Computed values

| Formula | Symmetry | Method | Result |
|---|---|---|---|
| rhombohedral Y₂NiRu₃ | R3̄m, No. 166 | DFT-r2SCAN | mean Bader basin volume (Y) 14.3 Å³; mean Bader basin volume (Ni) 15.1 Å³; mean Bader basin volume (Ru) 19.4 Å³ |
| Tl2CaHgF6 | P-1 | DFT-r2SCAN | mean Bader basin volume (Tl) 28.5 Å³; mean Bader basin volume (Ca) 11.4 Å³; mean Bader basin volume (Hg) 17.7 Å³; mean Bader basin volume (F) 15.1 Å³ |
| trigonal Pa₂CmO₆ | P3̄m1, No. 164 | DFT-r2SCAN | mean Bader basin volume (Pa) 15.7 Å³; mean Bader basin volume (Cm) 16.5 Å³; mean Bader basin volume (O) 12.6 Å³ |
| cubic WFe₄Ru | F4̄3m, No. 216 | DFT-r2SCAN | mean Bader basin volume (W) 15.7 Å³; mean Bader basin volume (Fe) 10.8 Å³; mean Bader basin volume (Ru) 16.4 Å³ |
| tetragonal Ni₉Sn₂Ge | P4/mmm, No. 123 | DFT-r2SCAN | mean Bader basin volume (Ni) 11.4 Å³; mean Bader basin volume (Sn) 14.6 Å³; mean Bader basin volume (Ge) 12.6 Å³ |
| monoclinic KBN₂H₆ | P2₁, No. 4 | r2SCAN+rVV10 | mean Bader basin volume (K) 19.8 Å³; mean Bader basin volume (B) 2.9 Å³; mean Bader basin volume (N) 13.7 Å³; mean Bader basin volume (H) 6.9 Å³ |
| tetragonal La₂Pt₃Zn₄In | P4̄m2, No. 115 | DFT-r2SCAN | mean Bader basin volume (La) 21.8 Å³; mean Bader basin volume (Pt) 25.6 Å³; mean Bader basin volume (Zn) 14.8 Å³; mean Bader basin volume (In) 20.2 Å³ |
| C5H4ClNO2 | P21/c | r2SCAN+rVV10 | mean Bader basin volume (C) 9.6 Å³; mean Bader basin volume (H) 4.6 Å³; mean Bader basin volume (O) 14.6 Å³; mean Bader basin volume (N) 14.2 Å³; mean Bader basin volume (Cl) 28.3 Å³ |
| monoclinic BiMgCoO₅ | P2₁/c, No. 14 | r2SCAN+U | mean Bader basin volume (Bi) 14.1 Å³; mean Bader basin volume (Mg) 4.8 Å³; mean Bader basin volume (Co) 9.2 Å³; mean Bader basin volume (O) 15.6 Å³ |
| tetragonal Ce₄PaS₁₀ | I4/m, No. 87 | DFT-r2SCAN | mean Bader basin volume (Ce) 18.4 Å³; mean Bader basin volume (Pa) 18.5 Å³; mean Bader basin volume (S) 26.1 Å³ |
| tetragonal Ba₈Sb₅H | I4̄, No. 82 | r2SCAN+rVV10 | mean Bader basin volume (Ba) 31.9 Å³; mean Bader basin volume (Sb) 55.3 Å³; mean Bader basin volume (H) 28.0 Å³ |
| orthorhombic La₁₁Ag₄Al₉ | Cmmm, No. 65 | DFT-r2SCAN | mean Bader basin volume (La) 24.9 Å³; mean Bader basin volume (Ag) 26.2 Å³; mean Bader basin volume (Al) 29.1 Å³ |